Computed values

Task: estimate the DFT-r2SCAN result for LaGeSbO6 (P312, no. 149).
Answer: rms displacement at 298 K (O, c) 0.086 Å and rms displacement at 298 K (O, perpendicular to c) 0.081 Å

Q: What does r2SCAN+rVV10 give for InAgSiSe4 (I-4, no. 82)?
A: The rms displacement at 298 K (Ag, c) is 0.163 Å, the rms displacement at 298 K (Ag, perpendicular to c) is 0.153 Å, the rms displacement at 298 K (In, c) is 0.114 Å, the rms displacement at 298 K (In, perpendicular to c) is 0.120 Å, the rms displacement at 298 K (Si, c) is 0.101 Å and the rms displacement at 298 K (Si, perpendicular to c) is 0.100 Å.

Q: What does r2SCAN+rVV10 give for manganese gallium sulfide (Mn2Ga2S5) (P-3m1, no. 164)?
A: The rms displacement at 298 K (Mn, c) is 0.125 Å, the rms displacement at 298 K (Mn, perpendicular to c) is 0.122 Å, the rms displacement at 298 K (Ga, perpendicular to c) is 0.097 Å and the rms displacement at 298 K (S, perpendicular to c) is 0.103 Å.

Task: estimate the r2SCAN+U result for α-Ni2P2O7 (P21/c).
Answer: rms displacement at 298 K (Ni, a) 0.068 Å, rms displacement at 298 K (Ni, b) 0.067 Å, rms displacement at 298 K (Ni, c) 0.076 Å, rms displacement at 298 K (P, a) 0.059 Å, rms displacement at 298 K (P, b) 0.062 Å and rms displacement at 298 K (P, c) 0.062 Å

Task: estimate the DFT-r2SCAN result for titanium copper silicide (TiCuSi) (Pnma, no. 62).
Answer: rms displacement at 298 K (Si, a) 0.070 Å, rms displacement at 298 K (Si, b) 0.065 Å and rms displacement at 298 K (Si, c) 0.073 Å

Task: estimate the r2SCAN+rVV10 result for Sr3Ba3As4P2 (P-62m, no. 189).
Answer: rms displacement at 298 K (P, c) 0.097 Å and rms displacement at 298 K (P, perpendicular to c) 0.109 Å

Q: What does DFT-r2SCAN give for defect chalcopyrite Al2CdS4 (I-4, no. 82)?
A: The rms displacement at 298 K (Cd, c) is 0.135 Å, the rms displacement at 298 K (Cd, perpendicular to c) is 0.113 Å, the rms displacement at 298 K (Al, c) is 0.098 Å, the rms displacement at 298 K (Al, perpendicular to c) is 0.100 Å, the rms displacement at 298 K (S, c) is 0.108 Å and the rms displacement at 298 K (S, perpendicular to c) is 0.104 Å.

Q: What does r2SCAN+U give for weberite-type FeZnAg2F7?
A: The rms displacement at 298 K (Ag, a) is 0.131 Å, the rms displacement at 298 K (Ag, b) is 0.149 Å, the rms displacement at 298 K (Ag, c) is 0.161 Å, the rms displacement at 298 K (Zn, a) is 0.095 Å, the rms displacement at 298 K (Zn, b) is 0.101 Å and the rms displacement at 298 K (Zn, c) is 0.106 Å.